Simulation summary

crystal  space group  method  remark  result
tetragonal AlKTe2  I4/mcm, No. 140  r2SCAN+rVV10  -  magnetic moment 0.00 μB/formula unit
tetragonal BeAgLiGeS4  I-4, No. 82  HSE06  -  net moment 0.00 μB/formula unit
orthorhombic VF2  Pbcn, No. 60  r2SCAN+U  -  net magnetisation per formula unit 0.00 μB
cubic VO2  Fm-3m, No. 225  LDA  another spin order may be lower  net magnetic moment 1.00 μB per formula unit
tetragonal Zn2Rh4CsP2  P4/mmm, No. 123  r2SCAN  -  net magnetic moment 0.00 μB/formula unit
rhombohedral LuGdI6  R3, No. 146  r2SCAN+rVV10  the magnetic order is undecided  net magnetic moment 7.00 μB/formula unit
cubic Pt3Co  Pm-3m, No. 221  BLYP  in its own antiferromagnetic order  total spin moment 0.00 μB per formula unit
tetragonal NiCs2H4  I4/mmm, No. 139  r2SCAN  -  total magnetic moment 0.00 μB per formula unit
SrPuO5  C2/c  r2SCAN  -  total magnetic moment 0.00 μB/formula unit
anti-CdI2-type Ti2O  -  r2SCAN  -  net moment per formula unit 0.00 μB
tetragonal ZnMnSrAs  P4/nmm, No. 129  r2SCAN  another spin order may be lower  net magnetic moment 2.20 μB per formula unit
monoclinic Sn2ZnSr  P2_1/m, No. 11  r2SCAN  -  magnetic moment 0.00 μB per formula unit